Calculated properties

Ir4ZnB3 (Pmmm) by r2SCAN meta-GGA → elastic constant (C44) 49.1 GPa, elastic constant (C55) 51.5 GPa, elastic constant (C66) 96.0 GPa
CsCeS2F (P21/m) by r2SCAN+rVV10 → elastic constant (C11) 34.0 GPa, elastic constant (C12) 20.8 GPa, elastic constant (C13) 21.7 GPa, elastic constant (C22) 76.7 GPa, elastic constant (C23) 19.9 GPa, elastic constant (C33) 30.5 GPa